Calculated properties

- P-3m1 Ta2C(01-11) on C2/m HgCdO2(010): r2SCAN+rVV10 with HSE06 band edges (remark: this method failed a lab check: a barrier's change between two metals on one substrate) barrier height ΦBn -0.234 eV, barrier height ΦBp 2.08 eV
- Al2Ag2Mg in C2/m, at 1.5 GPa: DFT (r2SCAN) lowest Γ-point phonon frequency excluding acoustic modes (imaginary reported as negative) 69.10 1/cm